Calculated properties

1. tusionite (MnSn(BO3)2): r²SCAN+U unit cell volume (hexagonal axes, Z = 3) 303.9 Å³, volume per atom 10.13 Å³
2. FeCo3 in Pm-3m, cubic: MACE-MPA-0 (machine-learned potential) unit cell volume 45.23 Å³, number of atoms in the cell 4
3. Ti2FeRuAl4 in P-4m2, tetragonal: vdW-DF2 unit cell volume 117.0 Å³, number of atoms in the cell 8, volume per atom 14.62 Å³
4. Tl3CdCl5 in I4/mcm, tetragonal: PBE unit cell volume 1134 Å³, number of formula units Z 4
5. C2BiO3 in C2/m, monoclinic: rVV10 unit cell volume 339.5 Å³, number of formula units Z 4
6. K2PtSe2 in Immm, orthorhombic: rev-vdW-DF2 unit cell volume (Z = 2) 267.4 Å³
7. Li3Al2H8(BH4) in P21: r²SCAN unit cell volume (Z = 2) 445.3 Å³
8. Hf3ZrS8 in Pmm2, orthorhombic: PBEsol unit cell volume 237.0 Å³, number of formula units Z 1, volume per atom 19.75 Å³
9. InPaF8 in P-4, tetragonal: r²SCAN+rVV10 unit cell volume (10 atoms) 118.6 Å³, volume per atom 11.86 Å³
10. BaCd2ZnTe4 in I-4, tetragonal: HSE06+D3 unit cell volume 501.6 Å³, number of formula units Z 2, volume per atom 31.35 Å³
11. Pt in Im-3m, cubic: LDA unit cell volume 30.04 Å³, number of atoms in the cell 2
12. Nb4Rh4SbP3 in P-43m, cubic: MACE-MPA-0 (machine-learned potential) unit cell volume 214.2 Å³, number of atoms in the cell 12